First-principles data

Calculations on Tl2MgRh3F12 (R-3m) with r2SCAN meta-GGA yield a spin polarisation of current of 100 %.
With r2SCAN meta-GGA, we obtain for Na4AuPu3S8 (C2/m) a spin polarisation of current of -8 %.
Calculations on Hg2PaCl5 (I4/mmm, tetragonal) with r²SCAN+rVV10 yield a spin polarisation of current of -45 %.
With r²SCAN+rVV10, we obtain for RbNiUSe3 (Cmcm) a spin polarisation of current of 100 %.
With r²SCAN+U, we obtain for CsCr(PO4)2 (C2/m, monoclinic) a spin polarisation of current of 100 %.
Calculations on Rb3CaCe3Se8 (R-3m, rhombohedral) with r²SCAN+rVV10 yield a spin polarisation of current of 100 %.
With r²SCAN+rVV10, we obtain for TlCe2Se6 (Immm, orthorhombic) a spin polarisation of current of 100 %.
Calculations on CsCuCrTe2Se (P21/m, monoclinic) with r²SCAN+rVV10 yield a spin polarisation of current of -5 %.
Calculations on AgCrUS4 (Imma) with r2SCAN meta-GGA yield a spin polarisation of current of 100 %.
Calculations on RaLa2Mn2O7 (I4/mmm) with r²SCAN+U yield a spin polarisation of current of 100 %.